Calculated properties

Within HSE06 + spin-orbit coupling, hole transport in Ca5Al2P6 (space group No. 55) is found to have a highest power factor over relaxation time (300 K) of 16 ×10¹⁰ W/(m K² s), a highest power factor over relaxation time (600 K) of 24 ×10¹⁰ W/(m K² s) and a highest power factor over relaxation time (900 K) of 29 ×10¹⁰ W/(m K² s).
Within HSE06, Ga5P4Sb (space group Imm2) (+1% biaxial strain in the (100) plane) is found to have a longest distance from Sb to its first shell of neighbours of 2.635 Å and a strain normal to the (100) plane of -0.485 %.
HoCuPb (space group No. 194) was studied in r2SCAN, where its density equals 10.90 g/cm³, its energy above competing phases equals 100 meV/atom and its states at Fermi level equals 0.30 per eV per atom.
Cu2Ge (space group No. 139) was studied in r2SCAN, where its field gradient Vzz (Cu) equals -2.16 ×10²¹ V/m², its field gradient's asymmetry (Cu) equals 0.00, its quadrupole coupling size (Cu) equals 11.5 MHz, its highest NQR line (Cu) equals 5.74 MHz, its field gradient Vzz (Ge) equals -9.88 ×10²¹ V/m² and its field gradient's asymmetry (Ge) equals 0.00.